First-principles data

With HSEsol+SOC, we obtain for La2AlSi (Pmc2_1, #26) a unit cell volume of 214.7 Å³ and a number of formula units Z of 2.
Calculations on Ga2Al2SbAs3 (Amm2) with PET-MAD-S 1.6+D3(BJ) (machine-learned potential) yield a unit cell volume of 384.5 Å³ and a number of atoms in the cell of 16.